Simulation summary

According to r2SCAN meta-GGA, ZnCu2SiS4 (Pmn21) has a unit-cell volume (Z = 2) of 286.6 Å³.